Calculated properties

compound	symmetry	functional	remark	result
CaGeTe2	Pm	r2SCAN and r2SCAN+rVV10	signs depend on the cell's orientation	electrons' part of the Pockels coefficient (r62) -11.3 pm/V; electrons' part of the Pockels coefficient (r33) 9.81 pm/V; electrons' part of the Pockels coefficient (r11) -5.67 pm/V; electrons' part of the Pockels coefficient (r21) -8.60 pm/V; electrons' part of the Pockels coefficient (r31) 0.33 pm/V; electrons' part of the Pockels coefficient (r13) -0.38 pm/V
La₂MgO₂Se₂	P-4m2, #115	r²SCAN	signs depend on the cell's orientation	electrons' part of the Pockels coefficient (r51) -0.24 pm/V; electrons' part of the Pockels coefficient (r13) -0.23 pm/V
ZnIn₂Te₃S	P1, #1	r2SCAN and r2SCAN+rVV10	signs depend on the cell's orientation	electrons' part of the Pockels coefficient (r63) -4.50 pm/V; electrons' part of the Pockels coefficient (r52) -4.54 pm/V; electrons' part of the Pockels coefficient (r41) -4.54 pm/V; electrons' part of the Pockels coefficient (r53) 0.60 pm/V; electrons' part of the Pockels coefficient (r13) 0.43 pm/V; electrons' part of the Pockels coefficient (r31) 0.78 pm/V
monoclinic Cu2SiS3	Cc	r²SCAN	signs depend on the cell's orientation	electrons' part of the Pockels coefficient (r33) 5.43 pm/V; electrons' part of the Pockels coefficient (r11) 4.06 pm/V; electrons' part of the Pockels coefficient (r31) -1.14 pm/V; electrons' part of the Pockels coefficient (r42) 1.84 pm/V; electrons' part of the Pockels coefficient (r23) 1.96 pm/V; electrons' part of the Pockels coefficient (r51) 0.71 pm/V
AgMgGaSe3	Cm	r2SCAN and r2SCAN+rVV10	signs depend on the cell's orientation	electrons' part of the Pockels coefficient (r11) 3.20 pm/V; electrons' part of the Pockels coefficient (r31) -2.18 pm/V; electrons' part of the Pockels coefficient (r53) -2.19 pm/V; electrons' part of the Pockels coefficient (r33) -2.57 pm/V; electrons' part of the Pockels coefficient (r51) -1.42 pm/V; electrons' part of the Pockels coefficient (r62) 0.96 pm/V
Bi3InS6	R3m	r2SCAN and r2SCAN+rVV10	signs depend on the cell's orientation	electrons' part of the Pockels coefficient (r33) -0.46 pm/V; electrons' part of the Pockels coefficient (r51) -0.34 pm/V; electrons' part of the Pockels coefficient (r22) 0.33 pm/V; electrons' part of the Pockels coefficient (r13) -0.21 pm/V
PbReO4Cl	Pmn21	r²SCAN	signs depend on the cell's orientation	electrons' part of the Pockels coefficient (r51) 0.58 pm/V; electrons' part of the Pockels coefficient (r33) 0.10 pm/V; electrons' part of the Pockels coefficient (r42) 0.18 pm/V; electrons' part of the Pockels coefficient (r23) 0.17 pm/V; electrons' part of the Pockels coefficient (r13) 0.54 pm/V
La₂GeMoO₈	I-4, #82	r²SCAN	signs depend on the cell's orientation	electrons' part of the Pockels coefficient (r41) -0.82 pm/V; electrons' part of the Pockels coefficient (r63) -0.79 pm/V; electrons' part of the Pockels coefficient (r51) -0.07 pm/V; electrons' part of the Pockels coefficient (r13) -0.07 pm/V
magnesium tin oxide (MgSnO₃)	R3c, #161	r²SCAN	signs depend on the cell's orientation	electrons' part of the Pockels coefficient (r13) 0.07 pm/V; electrons' part of the Pockels coefficient (r22) -0.44 pm/V; electrons' part of the Pockels coefficient (r33) 1.07 pm/V; electrons' part of the Pockels coefficient (r51) 0.07 pm/V
silver beryllium tin selenide (Ag₂BeSnSe₄)	I-4, #82	r2SCAN and r2SCAN+rVV10	signs depend on the cell's orientation	electrons' part of the Pockels coefficient (r41) -4.13 pm/V; electrons' part of the Pockels coefficient (r63) -4.14 pm/V; electrons' part of the Pockels coefficient (r13) -4.18 pm/V; electrons' part of the Pockels coefficient (r51) -4.18 pm/V
strontium cadmium arsenide (Sr₂CdAs₂)	Cmc2₁, #36	r2SCAN and r2SCAN+rVV10	signs depend on the cell's orientation	electrons' part of the Pockels coefficient (r33) 1.26 pm/V; electrons' part of the Pockels coefficient (r13) -0.18 pm/V; electrons' part of the Pockels coefficient (r42) 0.17 pm/V; electrons' part of the Pockels coefficient (r23) 0.17 pm/V; electrons' part of the Pockels coefficient (r51) -0.19 pm/V
Al₂CS	I-42d, #122	r²SCAN	signs depend on the cell's orientation	electrons' part of the Pockels coefficient (r63) 0.95 pm/V; electrons' part of the Pockels coefficient (r41) 1.00 pm/V